Computed values

Task: estimate the r2SCAN+DMFT at 600 K with a fixed double counting result for rhombohedral Mn<sub>5</sub>MoTaHf<sub>2</sub> (R-3m) (double counting: fixed, bands: r2scan, kelvin: 600).
Answer: magnetic-ion contribution to the states at the poorer edge of the DMFT gap (0 if there is no gap or a wide band sets it) 0.00 %

Q: What does PBEsol+DMFT at 600 K with J = 1 eV and a fixed double counting give for BaFeZnP2 (P4/nmm) (j: 1.0, double counting: fixed, kelvin: 600)?
A: The magnetic-ion contribution to the states at the poorer edge of the DMFT gap (0 if there is no gap or a wide band sets it) is 0.00 %.